Q: What does r2SCAN+rVV10 give for orthorhombic InGaN$_2$ (010) [wurtzite (10-10)] on orthorhombic MgGeN$_2$ (010)?
A: The ideal work of separation is 1.84 J/m^2, the minimum atom–atom distance between film and substrate is 1.88 Å and the interface dipole Δ is -0.02 eV.

Task: estimate the r2SCAN+rVV10 result for tetragonal Sr$_2$TiO$_4$ (001) on cubic SrTiO$_3$ (100).
Answer: ideal work of separation 3.00 J/m^2, minimum atom–atom distance between film and substrate 1.94 Å and interface dipole Δ -2.79 eV

Task: estimate the r2SCAN+rVV10 result for cubic ThP (100) on trigonal Sc$_2$C (0001).
Answer: ideal work of separation 1.81 J/m^2, minimum atom–atom distance between film and substrate 2.78 Å and CPD -1.40 eV

Q: What does r2SCAN+rVV10 give for P63/mmc Cd(10-10) on P63/mmc BaNiO3(10-10) (remark: this method failed a lab check: work of separation)?
A: The ideal work of separation is 0.796 J/m^2.

Q: What does r2SCAN+rVV10 give for R-3m MoB2(10-14) on P63mc MoN(10-11)?
A: The ideal work of separation is 3.81 J/m^2, the minimum atom–atom distance between film and substrate is 2.13 Å and the CPD is 1.16 eV.

Task: estimate the r2SCAN+rVV10 result for hexagonal Zn (0001) on orthorhombic BaBr$_2$ (001) (remark: this method failed a lab check: work of separation).
Answer: ideal work of separation 0.36 J/m^2

Q: What does r2SCAN+rVV10 give for tetragonal Ca$_4$Bi$_2$O (001) on orthorhombic YF$_3$ (010)?
A: The ideal work of separation is 0.451 J/m^2, the minimum atom–atom distance between film and substrate is 2.31 Å and the interface dipole Δ is 0.102 eV.

Q: What does r2SCAN+rVV10 give for hexagonal MoN (11-20) on tetragonal TiAl$_3$ (112)?
A: The ideal work of separation is 3.77 J/m^2, the minimum atom–atom distance between film and substrate is 2.03 Å and the CPD is -0.01 eV.